Q: What does DFT-HSE06 give for KScO2 in I-42d?
A: The unit cell volume is 286.7 Å³ and the number of atoms in the cell is 16.

Q: What does PET-OMat-S (machine-learned potential) give for Ca2Ni6Cu3Ag in Imm2?
A: The conventional cell volume is 352.1 Å³ and the number of formula units Z is 2.